r2SCAN gives TaPd4In (C2/m, monoclinic) a real part of the dielectric constant at a wavelength of 633 nm of 1.9 and an ε2 at 633 nm of 22.
GW (G₀W₀@r2SCAN) gives AgNbO3 (Pm-3m) a calculated band gap Eg of 2.70 eV. Experiment gives AgNbO3 (phase not stated) a band gap of 2.9 eV.